Simulation summary

Task: estimate the DFT-PBEsol result for LTO NiLa2O4.
Answer: volume of the unit cell 362.5 Å³ and number of formula units Z 4

Q: What does DFT (LDA) give for Sr2BaO3 (space group #71)?
A: The volume of the unit cell (Z = 2) is 221.4 Å³ and the volume per atom is 18.45 Å³.

Task: estimate the EAM (force field) result for PdNi3 (space group #139).
Answer: volume of the unit cell 96.17 Å³, number of formula units Z 2 and volume per atom 12.02 Å³

Q: What does DFT-r2SCAN give for CrMnFe (space group P3m1)?
A: The volume of the unit cell (3 atoms) is 37.26 Å³.

Task: estimate the BLYP result for Cu2SrO3 (space group #65).
Answer: volume of the unit cell (12 atoms) 173.1 Å³

Q: What does DFT-PBE give for BiZr2 (space group #59)?
A: The volume of the unit cell is 288.4 Å³ and the number of atoms in the cell is 12.

Q: What does GFN1-xTB (tight binding) give for AlGa2As3 (space group #156)?
A: The volume of the unit cell (6 atoms) is 139.3 Å³.

Task: estimate the DFT-HSE06 result for ZnPd6Ta (space group #123).
Answer: volume of the unit cell 119.4 Å³, number of formula units Z 1 and volume per atom 14.92 Å³

Q: What does r2SCAN+rVV10 give for K8As2Po (space group Immm)?
A: The volume of the unit cell (22 atoms) is 790.9 Å³.

Task: estimate the SevenNet-l3i5 (machine-learned potential) result for Ga2Zn2LaBa (space group #164).
Answer: volume of the unit cell (Z = 1) 158.9 Å³

Task: estimate the DFT-r2SCAN result for AuMg2Y (space group #63).
Answer: volume of the unit cell (16 atoms) 364.2 Å³ and volume per atom 22.76 Å³

Q: What does r2SCAN+rVV10 give for ZnC2O4·4H2O (space group #152)?
A: The volume of the unit cell is 532.4 Å³, the number of atoms in the cell is 57 and the volume per atom is 9.340 Å³.

Q: What does DFT-r2SCAN give for TlAsS2 (space group Cc)?
A: The volume of the unit cell (16 atoms) is 425.4 Å³.

Q: What does DFT-r2SCAN give for PtIr3Ba2 (space group #8)?
A: The volume of the unit cell is 494.0 Å³, the number of atoms in the cell is 24 and the volume per atom is 20.58 Å³.

Task: estimate the DFT-r2SCAN result for Sc5RbTe7Se (space group #8).
Answer: volume of the unit cell (Z = 2) 879.1 Å³ and volume per atom 31.40 Å³

Q: What does r2SCAN+U give for NiO2H (space group #164)?
A: The volume of the unit cell (Z = 8) is 272.0 Å³.

Task: estimate the DFT-r2SCAN result for Pt2Nb (space group #71).
Answer: volume of the unit cell 94.92 Å³ and number of formula units Z 2

Q: What does PET-OMat-S (machine-learned potential) give for PbAgN (space group #186)?
A: The volume of the unit cell is 111.0 Å³ and the number of formula units Z is 2.

Q: What does DFT-r2SCAN give for TaWO5(ClO2) (space group P-1)?
A: The volume of the unit cell is 287.6 Å³ and the number of formula units Z is 2.

Q: What does DFT-PBEsol give for GaInLiNaS4 (space group #5)?
A: The volume of the unit cell is 1119 Å³ and the number of formula units Z is 6.

Task: estimate the DFT-r2SCAN result for GaMgLuO4 (space group #160).
Answer: volume of the unit cell (hexagonal axes, Z = 3) 250.1 Å³ and volume per atom 11.91 Å³

Task: estimate the DFT-PBEsol result for Al3GaPSb3 (space group #8).
Answer: volume of the unit cell 427.2 Å³ and number of formula units Z 2

Q: What does DFT-r2SCAN give for SnMoW13V2As (space group #107)?
A: The volume of the unit cell (Z = 2) is 583.9 Å³.

Q: What does DFT-PBEsol give for SnSrTeO6 (space group #149)?
A: The volume of the unit cell is 131.2 Å³, the number of formula units Z is 1 and the volume per atom is 14.58 Å³.

Q: What does DFT-PBE give for cubic GeTe (space group #225)?
A: The volume of the unit cell is 221.2 Å³ and the number of formula units Z is 4.

Task: estimate the DFT-HSE06 result for Zn4Cd3O7 (space group #160).
Answer: volume of the unit cell (hexagonal axes, 42 atoms) 575.1 Å³ and volume per atom 13.69 Å³

Task: estimate the DFT-PBEsol result for W2NbCN2 (space group #5).
Answer: volume of the unit cell (12 atoms) 123.8 Å³

Q: What does DFT-PBEsol give for TlTeO3F (space group #11)?
A: The volume of the unit cell (12 atoms) is 202.8 Å³ and the volume per atom is 16.90 Å³.

Task: estimate the DFT-r2SCAN result for Al2Pt3PdLa2 (space group #156).
Answer: volume of the unit cell (8 atoms) 166.4 Å³ and volume per atom 20.80 Å³

Q: What does DFT-PBEsol give for CrCuTe2 (space group #8) (remark: not the ground state)?
A: The volume of the unit cell (8 atoms) is 180.6 Å³ and the volume per atom is 22.57 Å³.

Task: estimate the r2SCAN+rVV10 result for InCrVZr (space group #216).
Answer: volume of the unit cell 288.5 Å³ and number of formula units Z 4

Task: estimate the DFT-r2SCAN result for Cu3MoTi3 (space group #160).
Answer: volume of the unit cell (hexagonal axes, 21 atoms) 308.8 Å³